Calculations on YAlO3 (R-3c) with DFT (LDA) yield a unit cell volume (hexagonal axes) of 294.0 Å³ and a number of formula units Z of 6.
With SCAN, we obtain for TiMo$_2$N (P4/nmm) a unit cell volume (Z = 2) of 101.9 Å³ and a volume per atom of 12.73 Å³.
With rev-vdW-DF2, we obtain for SnGeO$_3$ (C2/m) a unit cell volume (Z = 4) of 275.3 Å³.
With r²SCAN+rVV10, we obtain for In$_5$NAs$_4$ (R3m) a unit cell volume (hexagonal axes, Z = 3) of 762.8 Å³ and a volume per atom of 25.43 Å³.
With DFT (LDA), we obtain for Rb$_3$ScBr$_6$ (R$\bar{3}$) a unit cell volume (hexagonal axes) of 1044 Å³ and a number of atoms in the cell of 30.
Calculations on Zn2STe (R3m) with PET-MAD-S 1.6 (machine-learned potential) yield a unit cell volume (hexagonal axes, 12 atoms) of 287.1 Å³.
Calculations on Mn$_3$SnC (P$\bar{4}$m2) with MACE-MPA-0 (machine-learned potential) yield a unit cell volume (Z = 1) of 62.11 Å³ and a volume per atom of 12.42 Å³.
Calculations on Ag2TaNbO6 (R3) with DFT-PBEsol yield a unit cell volume (hexagonal axes) of 359.1 Å³ and a number of atoms in the cell of 30.